First-principles data

Formula	Symmetry	Functional	Remark	Result
magnesium aluminum sulfide (Mg<sub>2</sub>Al<sub>2</sub>S<sub>5</sub>)	P-3m1, #164	optB86b-vdW	-	magnetic moment per formula unit 0.00 μB
nickel oxide (Ni<sub>5</sub>O<sub>6</sub>)	C2/m, #12	HSE06	-	total magnetic moment 0.00 μB per formula unit
intermetallic Ru<sub>2</sub>AgNi<sub>3</sub>	Pm, #6	HSE06	another spin order may be lower	total magnetic moment per formula unit 6.56 μB
Heusler Co<sub>2</sub>MnSi	Fm-3m, #225	PBE+D3	-	total magnetic moment 5.0 μB per formula unit
Ni2P2O7	C2/m	PBEsol	not the ground state	magnetic moment 4.00 μB/formula unit
intermetallic Mn<sub>5</sub>CoSn<sub>6</sub>	Immm, #71	HSE12s	another spin order may be lower	net moment per formula unit 22.61 μB
HfVNi<sub>2</sub>Cu<sub>2</sub>Al<sub>2</sub>	P-4m2, #115	r2SCAN	-	net magnetic moment 0.00 μB per formula unit
vanadium tantalum chromium carbide (V<sub>2</sub>TaCrC<sub>4</sub>)	C2/m, #12	PBEsol	another spin order may be lower	total magnetic moment 1.17 μB/formula unit
FeOsO4	P2/c	r2SCAN	-	total spin moment 2.00 μB per formula unit
VAu3	Pm-3m	PBE	-	net moment 0.00 μB/formula unit
cesium palladium phosphide (Cs<sub>2</sub>PdP<sub>2</sub>)	Cmcm, #63	r²SCAN+rVV10	-	total magnetic moment 0.00 μB/formula unit
RaVO3	P63/mmc	r2SCAN	-	net moment per formula unit 1.0 μB
Ta7Fe6	R-3m	PBEsol	other calculations of this phase find no net moment	total spin moment per formula unit 6.58 μB
lead vanadium oxide (PbV<sub>2</sub>O<sub>5</sub>)	Pmmn, #59	r²SCAN+U	-	magnetic moment 0.00 μB/formula unit
zinc tin oxide (ZnSn<sub>2</sub>O<sub>5</sub>)	Cmcm, #63	r2SCAN	-	total spin moment 0.00 μB per formula unit
barium cadmium antimonide (BaCdSb<sub>2</sub>)	Pnma, #62	r²SCAN+rVV10	-	net magnetic moment 0.00 μB/formula unit
calcium iridium oxide (Ca<sub>3</sub>IrO<sub>6</sub>)	P2<sub>1</sub>/c, #14	r2SCAN	-	magnetic moment 0.00 μB per formula unit
copper zinc oxide (CuZnO<sub>2</sub>)	P-4m2, #115	HSE03	-	magnetic moment per formula unit 1.0 μB
manganese cobalt copper antimonide (Mn<sub>2</sub>CoCuSb<sub>2</sub>)	R3m, #160	SCAN	-	total magnetic moment 8.05 μB per formula unit
iron cobalt chromium oxide (Fe<sub>7</sub>CoCr<sub>4</sub>O<sub>16</sub>)	P-4m2, #115	r2SCAN	another spin order may be lower	magnetic moment per formula unit 14.92 μB
intermetallic NiIr<sub>3</sub>	Pmmm, #47	r2SCAN	-	net magnetic moment 0.00 μB/formula unit
intermetallic DyHf<sub>4</sub>Hg<sub>5</sub>	Cmmm, #65	r2SCAN	4f moments left out	total spin moment per formula unit 0.00 μB
intermetallic EuNi<sub>2</sub>Ga	P6<sub>3</sub>/mmc, #194	HSE06	another spin order may be lower	net magnetic moment 7.30 μB/formula unit
Be<sub>7</sub>NbO<sub>9</sub>F	C2, #5	r2SCAN	-	magnetic moment per formula unit 0.00 μB